Calculated properties

WSb2O6 (space group P-1), Sb-on-W antisite, 2i position, fractional coordinates 0.27, 0.77, -0.0 by DD-RSH-CAM (remark: further charges may be stable) => acceptor ionization energy (0/1-) 0.78 eV, trap depth Ec − Et (0/1-) 2.19 eV
Ruddlesden–Popper Sn2Ba3O7, La-on-Ba substitution, 4e (0, 0, 0.19) by r²SCAN with HSE06 band edges (remark: further charges may be stable) => trap level Et − Ev (1+/0) 3.52 eV, donor ionization energy (1+/0) 0.02 eV